Task: estimate the PET-OMat-S (machine-learned potential) result for Sc5PtAu4 (P4/mmm, no. 123).
Answer: bulk modulus 106 GPa

Task: estimate the r2SCAN meta-GGA result for SrMg2CuAu4 (R-3m, no. 166).
Answer: bulk modulus 68 GPa